First-principles data

According to r²SCAN+rVV10 shifted to the HSE06 gap, monoclinic K2ThGeTe4 [P2/m, No. 10] has a refractive index (589 nm, nearly ⊥ ab plane) of 2.90, a refractive index at 589 nm for light polarized along b of 3.78 and a refractive index at 589 nm in a direction 4° from the a axis of 3.78.
According to r²SCAN+rVV10 shifted to the HSE06 gap, triclinic Na2Cu(C5O5)2·6H2O [P-1, No. 2] has a refractive index at 589 nm in a direction 9° from the a axis of 1.48, a n(589 nm) at 7° from c of 2.16 and a principal refractive index at 589 nm approximately along b* of 2.23.
According to r²SCAN shifted to the HSE06 gap, FrPtAtO6 [P312] has a refractive index at 589 nm (E ⊥ c) of 3.35 and an index of refraction for c-polarized light (589 nm) of 2.06.
According to r²SCAN+rVV10 shifted to the HSE06 gap, orthorhombic FrAuS [Cmcm, No. 63] has a refractive index na at 589 nm of 2.03, a refractive index at 589 nm for light polarized along b of 2.29 and an index of refraction for c-polarized light (589 nm) of 2.44.
At the r²SCAN+U shifted to the HSE06 gap level, monoclinic Na2Li2CoTeO6 [C2, No. 5] shows a refractive index (589 nm, nearly ⊥ ab plane) of 1.78, a refractive index at 589 nm in a direction 3° from the a axis of 1.83 and a refractive index at 589 nm for light polarized along b of 1.84.
At the r²SCAN+U shifted to the HSE06 gap level, orthorhombic CrWO4 [Cmmm, No. 65] shows a refractive index na at 589 nm of 2.95, a refractive index at 589 nm for light polarized along b of 2.74 and an index of refraction for c-polarized light (589 nm) of 2.81.
According to r²SCAN+U+rVV10 shifted to the HSE06 gap, monoclinic InTiVBr6 [C2, No. 5] has a n(589 nm) at 30° from c of 2.44, a refractive index at 589 nm for light polarized along b of 2.45 and a refractive index at 589 nm in a direction 30° from the a axis of 2.52.
According to r²SCAN shifted to the HSE06 gap, triclinic Bi2O(SeO4)2 [P-1, No. 2] has a refractive index at 589 nm for light polarized at 36° to b of 2.01, a n(589 nm) at 53° from c of 2.02 and a refractive index at 589 nm in a direction 26° from the a axis of 2.04.
According to r²SCAN+U+rVV10 shifted to the HSE06 gap, monoclinic TlTi2Br6 [C2/m, No. 12] has a refractive index at 589 nm for light polarized along b of 1.70, a refractive index at 589 nm normal to the bc plane of 2.07 and an index of refraction for c-polarized light (589 nm) of 2.15.
According to r²SCAN shifted to the HSE06 gap, Gd3YO6 [Cmc21] has a refractive index na at 589 nm of 2.02, a refractive index at 589 nm for light polarized along b of 2.02 and an index of refraction for c-polarized light (589 nm) of 2.06.
At the r²SCAN+rVV10 shifted to the HSE06 gap level, monoclinic PbGa2NpCl8 [P2/m, No. 10] shows a refractive index at 589 nm in a direction 42° from the a axis of 2.12, a refractive index at 589 nm for light polarized along b of 2.28 and a n(589 nm) at 45° from c of 2.47.
According to r²SCAN shifted to the HSE06 gap, nitratine (sodium nitrate) has a refractive index at 589 nm (E ⊥ c) of 1.68 and an index of refraction for c-polarized light (589 nm) of 1.35. As measured, NaNO3 (R-3c) has a refractive index of 1.5854 (single crystal, in the basal plane, ordinary ray) and a refractive index of 1.336 (trigonal, at 589 nm, along c, 298 K).
According to r²SCAN shifted to the HSE06 gap, tetragonal CuMg2InS4 [I-42m, No. 121] has a refractive index at 589 nm (E ⊥ c) of 2.44 and an index of refraction for c-polarized light (589 nm) of 2.33.
According to r²SCAN+rVV10 shifted to the HSE06 gap, tetragonal FrLiZnPo2 [I-4m2, No. 119] has a refractive index at 589 nm (E ⊥ c) of 3.01 and an index of refraction for c-polarized light (589 nm) of 2.87.
According to r²SCAN+rVV10 shifted to the HSE06 gap, trigonal GaAlSeS [P3m1, No. 156] has a refractive index at 589 nm (E ⊥ c) of 2.68 and an index of refraction for c-polarized light (589 nm) of 2.59.
At the r²SCAN shifted to the HSE06 gap level, monoclinic PbBeSi2O6 [C2/c, No. 15] shows a refractive index at 589 nm in a direction 9° from the a axis of 1.76, a refractive index at 589 nm for light polarized along b of 1.79 and a refractive index (589 nm, nearly ⊥ ab plane) of 1.85.
At the r²SCAN shifted to the HSE06 gap with spin–orbit coupling level, K2ZnPo2 [Ibam] shows a refractive index na at 589 nm of 2.77, a refractive index at 589 nm for light polarized along b of 2.88 and an index of refraction for c-polarized light (589 nm) of 3.06.
According to r²SCAN+rVV10 shifted to the HSE06 gap, orthorhombic RbLiThTe3 [Cmcm, No. 63] has a refractive index na at 589 nm of 3.04, a refractive index at 589 nm for light polarized along b of 2.65 and an index of refraction for c-polarized light (589 nm) of 2.90.
At the r²SCAN shifted to the HSE06 gap with spin–orbit coupling level, PbLuCuSe3 [Cmcm] shows a refractive index na at 589 nm of 4.23, a refractive index at 589 nm for light polarized along b of 4.20 and an index of refraction for c-polarized light (589 nm) of 4.06.
According to r²SCAN shifted to the HSE06 gap, trigonal Na2PtC2 [P-3m1, No. 164] has a refractive index at 589 nm (E ⊥ c) of 2.51 and an index of refraction for c-polarized light (589 nm) of 3.16.
According to r²SCAN+U shifted to the HSE06 gap, ZnMnP2O7 [P21/c] has a refractive index (589 nm, nearly ⊥ ab plane) of 1.68, a refractive index at 589 nm in a direction 7° from the a axis of 1.70 and a refractive index at 589 nm for light polarized along b of 1.71.
According to r²SCAN shifted to the HSE06 gap, triclinic Cu4Mg2V6O21 [P1, No. 1] has a refractive index at 589 nm in a direction 46° from the a axis of 1.93, a refractive index at 589 nm for light polarized at 41° to b of 2.13 and a n(589 nm) at 19° from c of 2.13.
According to r²SCAN shifted to the HSE06 gap, monoclinic HgGe(PO4)2 [C2/m, No. 12] has a refractive index at 589 nm for light polarized along b of 1.68, a n(589 nm) at 24° from c of 1.72 and a refractive index at 589 nm in a direction 31° from the a axis of 1.78.
At the r²SCAN shifted to the HSE06 gap level, rhombohedral RbTl(BH4)2 [R-3m, No. 166] shows a refractive index at 589 nm (E ⊥ c) of 1.73 and an index of refraction for c-polarized light (589 nm) of 1.72.